First-principles data

Pd₃CuZn₂ (P4/mmm, no. 123); HSE; volume of the unit cell (Z = 1): 83.38 Å³; volume per atom: 13.90 Å³
LaNi2Ge2 (I4/mmm); PET-OMat-S (machine-learned potential); volume of the conventional unit cell: 175.2 Å³; number of formula units Z: 2; volume per atom: 17.52 Å³
NiSiAsP₂ (Cm, no. 8); r²SCAN; unit cell volume: 162.9 Å³; number of formula units Z: 2
Cu₂ScAlO₄ (P3̄m1, no. 164); SevenNet-0 (machine-learned potential); unit cell volume: 92.76 Å³; number of formula units Z: 1
ScAl₂Ga₂N₅ (C2, no. 5); MACE-MPA-0 (machine-learned potential); cell volume V: 471.0 Å³; number of formula units Z: 4
VZnGa₂ (I4̄m2, no. 119); GGA-PBEsol; volume of the unit cell: 112.3 Å³; number of atoms in the cell: 8
CuS (F4̄3m, no. 216); WC; conventional cell volume: 136.7 Å³; number of formula units Z: 4; volume per atom: 17.09 Å³
β-MnS (F-43m); SCAN; unit cell volume (8 atoms): 168.4 Å³
Cs8AmO6 (R-3); r²SCAN+rVV10; unit cell volume (hexagonal axes, Z = 3): 1222 Å³
chalcopyrite-type ZnSiP₂; r²SCAN; unit-cell volume (16 atoms): 302.4 Å³
Au4CoSn2S7 (C2); MACE-MPA-0 (machine-learned potential) (remark: not the ground state); unit-cell volume: 709.9 Å³; number of atoms in the cell: 28; volume per atom: 25.35 Å³
BaSF (C2/m, no. 12); HSE; conventional cell volume: 275.3 Å³; number of formula units Z: 4
Pb₄GaTaO₈ (Cmmm, no. 65); PET-MAD-S 1.6 (machine-learned potential); unit cell volume: 400.9 Å³; number of atoms in the cell: 28; volume per atom: 14.32 Å³
Zr2PtSi2 (P4/mbm); PET-OMat-S (machine-learned potential); cell volume V (10 atoms): 169.6 Å³
Ag₅Pt (Cmmm, no. 65); HSE; unit cell volume (12 atoms): 205.3 Å³
TiRhAs (Pnma, no. 62); LDA; unit cell volume (12 atoms): 171.8 Å³
LiNbRuSi (F4̄3m, no. 216); HSE; volume of the unit cell: 214.0 Å³; number of formula units Z: 4
SrCoF₅ (C2/c, no. 15); r²SCAN+U; unit cell volume: 442.7 Å³; number of atoms in the cell: 28
HfZr₃O₈ (I4̄2m, no. 121); PET-MAD-S 1.6 (machine-learned potential); cell volume V: 270.0 Å³; number of formula units Z: 2
SnPt₃Te₈ (C2/m, no. 12); r²SCAN+D3(BJ); unit cell volume (24 atoms): 636.1 Å³
In₈NAs₇ (R3, no. 146); GGA-PBEsol; unit-cell volume (hexagonal axes, Z = 3): 1143 Å³; volume per atom: 23.81 Å³
VTe₂ (P3̄m1, no. 164); r²SCAN+rVV10; unit-cell volume: 78.03 Å³; number of formula units Z: 1; volume per atom: 26.01 Å³
LaRu₂As₂ (I4/mmm, no. 139); r²SCAN; cell volume: 190.8 Å³; number of formula units Z: 2
Sn₅SSe₂Te₂ (I4mm, no. 107); r²SCAN; conventional cell volume: 589.4 Å³; number of atoms in the cell: 20